First-principles data

compound & method & remark & result \\
\hline
film of cubic SrPd₂(111) on cubic rubidium selenide (111) & r²SCAN+rVV10 & this method failed a lab check: work of separation & interface separation energy 0.982 J/m² \\
P63/mmc BN(0001) on Cmcm BaPdS2(010) & r²SCAN+rVV10 & - & interface separation energy 0.37 J/m²; shortest distance across the interface 3.15 Å; interface dipole potential -0.18 eV \\
film of orthorhombic AlInN₂(100) [wurtzite (11-20)] on chalcopyrite magnesium germanium arsenide (100) & r²SCAN+rVV10 & - & interface separation energy 1.67 J/m²; shortest distance across the interface 1.86 Å; interface dipole potential 0.41 eV \\
film of cubic yttrium phosphide (100) on cubic thorium(IV) phosphide (100) & r²SCAN+rVV10 & this method failed a lab check: work of separation & interface separation energy 1.18 J/m² \\